Computed values

- DyCu3S3 (space group R-3, rhombohedral): DD-r²SCANH (remark: 4f levels left out) calculated band gap Eg 2.18 eV; vs experiment: DyCu3S3 (trigonal, P-3): band gap 1.6 eV (conductivity)
- Ag3Au (space group Pmmm, orthorhombic): DFT (r2SCAN) Ag–Ag nearest-neighbor distance 2.88 Å, Au–Au nearest-neighbor distance 2.89 Å